Simulation summary

formula	symmetry	functional	calculated excess of the least direct gap over the band gap by DD-RSH-CAM [eV]
ordered InAs0.75P0.25	Pmm2, no. 25	DD-RSH-CAM with spin-orbit coupling	0.00